[r2SCAN+U] CdMnO2Cl (P21/m): nearest neighbours (Mn–O) = 1.84 Å, nearest neighbours (Cd–O) = 2.20 Å, nearest neighbours (Mn–Cl) = 2.65 Å
[r2SCAN+rVV10] Ba8 Ga1 N2 (C2/m): net moment = 0.0 μB/atom
[r2SCAN+U+rVV10] Cl5 Fr2 V1 (P4/mmm): net moment = 0.0 μB/atom
[r2SCAN+rVV10] Al2 Ge2 Sr1 Te3 Y2 (Cm): shear modulus = 33 GPa, Young's modulus = 82 GPa
[r2SCAN+U] Ag1 Co2 F6 (P1̄): bulk over shear modulus = 3.39, longitudinal sound speed = 4.68 km/s, transverse sound speed = 2.15 km/s, mean sound speed = 2.42 km/s, Debye temperature = 309 K, minimum lattice thermal conductivity = 0.91 W/(m K)
[r2SCAN+rVV10 shifted to the HSE06 gap] C18H12Br2N2Pd (P-1): theoretical onset above band gap = 0.02 eV, onset of direct absorption at 10 per μm = 2.91 eV, direct absorption at 589 nm = 0.00 per μm, efficiency of an ideal solar cell 0.5 μm thick by direct absorption = 11.3 %
[DFT-r2SCAN] Pd3 Pt4 (Immm): density = 17.2 g/cm³
[r2SCAN+rVV10] hexagonal Zr(0001)/cubic LuS(100) junction: work of separation = 2.23 J/m², shortest distance across = 2.62 Å, contact potential = 2.00 eV
[r2SCAN+rVV10] Bi2 Mg8 Te5 (C2): bulk modulus = 36 GPa
[DFT-r2SCAN] Nb6 O11 Si2 (C2/m): shear modulus = 86 GPa, Young's modulus = 219 GPa
[r2SCAN+rVV10] Ac2 Ce1 K3 Se6 (C2/m): field gradient Vzz (Ac) = 10.7 ×10²¹ V/m², field gradient's asymmetry (Ac) = 0.02
[DFT-r2SCAN] CoGa2Al6 (P-62m): nearest neighbours (Co–Al) = 2.42 Å, nearest neighbours (Ga–Al) = 2.62 Å
[r2SCAN shifted to the HSE06 gap] Li5YS4 (Immm): refractive index at 589 nm (along a) = 2.18, refractive index at 589 nm (along b) = 2.16, refractive index at 589 nm (along c) = 2.11
[r2SCAN with hybrid band edges] amorphous Sr0.7Al0.3O0.84N0.21 on 4H-SiC (remark: a learned potential made the glass; this method failed a lab check: barrier for electrons): electron barrier = -0.643 eV
[DFT-r2SCAN] Ag1 Ni9 V2 (P4/mmm): states at the Fermi level = 0.37 per eV per atom
[DFT-PBEsol] Ba1 Hf1 O8 P2 (P3̄m1): volume = 15 Å³/atom